DFT results

We ran DFT-r2SCAN on Mg₃RhAl₃Si₂ (space group #189) and found that its unit-cell volume is 152.4 Å³ and its number of formula units Z is 1.